NiNaIO6 in P312, No. 149 / DFT-r2SCAN / electron mass (in the ab plane) 4.0 m_e / electron mass (along c) 5.6 m_e
Bi9LaBa10O30 in P-1, No. 2 / DFT-r2SCAN / electron mass (at 13° from a) 0.32 m_e / electron mass (at 23° from b) 1.3 m_e / electron mass (at 22° from the normal to the ab plane) 1.9 m_e
PuY3Li4Se8 in R-3m, No. 166 / DFT-r2SCAN / electron mass (in the ab plane) 6.5 m_e
Sr3PtP2 in Pnma / r2SCAN+rVV10 / electron mass (along b) 0.65 m_e / electron mass (along c) 0.71 m_e / electron mass (along a) 2.4 m_e